- Cs2B2ZrO6 [R-3m]: DFT (PBEsol) (remark: doubtful: it relaxed to a cell whose proportions differ from the given one's by over 8%) Debye temperature from elastic wave velocities 353.3 K
- Ca₈SeSTe₆ [Pmm2, orthorhombic]: PET-MAD-S 1.6 (machine-learned potential) Debye temperature from elastic wave velocities 175.1 K